Computed values

CuBO<sub>2</sub> [I-42d, no. 122], Be-on-B substitution, in the growth environment that most promotes this defect; r²SCAN with HSE06 band edges (remark: further charges may be stable; Its formation energy is below zero at every Fermi level, so either the crystal takes up this defect in bulk, or a competing phase that would limit it isn't listed); formation energy with Fermi level at valence band top (charge 0) -0.72 eV; formation energy with Fermi level at valence band top (charge -1) 0.26 eV
chalcostibite CuSbS2 [Pnma], interstitial S, in the growth that favours it most; r²SCAN+rVV10 with HSE06 band edges; formation energy with Fermi level at valence band top (charge +2) 2.40 eV; formation energy with Fermi level at valence band top (charge +1) 2.23 eV; formation energy with Fermi level at valence band top (charge 0) 2.19 eV; formation energy with Fermi level at valence band top (charge -2) 4.25 eV
ordered Ba<sub>0.5</sub>Sr<sub>0.5</sub>ZnOSe [P3m1, no. 156], Li-on-Sr substitution, in the growth environment that most promotes this defect; r²SCAN with HSE06 band edges (remark: further charges may be stable); formation energy with Fermi level at valence band top (charge +1) 2.92 eV; formation energy with Fermi level at valence band top (charge 0) 2.05 eV; formation energy with Fermi level at valence band top (charge -1) 2.82 eV
wurtzite GaP, vacancy on the Ga sublattice, in the growth environment that most promotes this defect; r²SCAN with HSE06 band edges (remark: further charges may be stable); formation energy with Fermi level at valence band top (charge +1) 2.60 eV; formation energy with Fermi level at valence band top (charge 0) 3.60 eV; formation energy with Fermi level at valence band top (charge -1) 4.34 eV; formation energy with Fermi level at valence band top (charge -2) 4.89 eV; formation energy with Fermi level at valence band top (charge -3) 6.10 eV
CaAl2Si2-type BaCd2As2 [P-3m1], K on Ba's site, in the growth that favours it most; r²SCAN+rVV10 with HSE06 band edges; formation energy with Fermi level at valence band top (charge 0) 0.16 eV; formation energy with Fermi level at valence band top (charge -1) 0.17 eV
rhombohedral BaBiO<sub>3</sub>, N-on-O substitution, in the growth environment that most promotes this defect; r²SCAN with HSE06 band edges (remark: further charges may be stable); formation energy with Fermi level at valence band top (charge +1) 3.43 eV